Computed values

At the TPSS level, a two-dimensional crystal of Mg₂SnBr₆ (space group C2/m) (2 layers) shows a surface ionization potential of 6.34 eV.
At the DD-r2SCANH with spin-orbit coupling level, NaCaBi (space group Pnma) shows a computed bandgap energy of 1.04 eV.
According to r2SCAN, MgPt₂In (space group I4/mmm) has an elastic shear modulus of 65 GPa and a Young's modulus (Y) of 172 GPa.
According to an optimally tuned hybrid (PBE-based, with a spin-orbit correction), CsInSBr₂ (space group Cmce) has a computed difference between the minimum direct gap and the fundamental gap with the optimally tuned hybrid functional of 0.05 eV.
At the r2SCAN level, Y₃Pd₂₀Si₆ (space group Fm3̄m) shows a frequency of the highest optical mode at q = 0 neglecting LO–TO splitting of 373 cm^-1, a lowest optical phonon frequency of 51 cm^-1 and a frequency ω for in-phase motion of yttrium and its periodic copies of 133 cm^-1.
At the r2SCAN+rVV10 level, KI₇O₁₈ (space group P3) shows a mass per unit volume of 5.02 g/cm³, a ΔE vs. competing phases of 44 meV atom⁻¹ and an atomization energy per atom of 2.80 eV/atom.
At the r2SCAN+U level, Li₂TiVO₄ (space group Imma) (remark: the magnetic order is undecided) shows a net magnetic moment μ of 0.00 μ_B/atom.
According to PBEsol, theta-TaN (space group P-6m2) (at 6 GPa) has a density of states N(E) averaged over approximately E_F ± 0.2 eV of 0.035 states/eV per atom.
At the r2SCAN level, WGeV (space group I4mm) shows an incompressibility of 221 GPa.
According to rev-vdW-DF2, ordered Ta₀.₅Nb₀.₅WS₄ (space group Pmm2) has a computed bandgap energy of 0.00 eV.
At the MACE-MPA-0+D3(BJ) (machine-learned potential) level, a two-dimensional crystal of ordered WS₀.₅Se₁.₅ (space group P2₁/m) (1 layer) shows a cleaving energy of 0.49 J m⁻².
At the PBE+D3(BJ) level, GaBP₂ (space group R3m) (+2% biaxial strain in the (0001) plane) shows a perpendicular strain ε_⊥ along the (0001) normal of -0.645 %.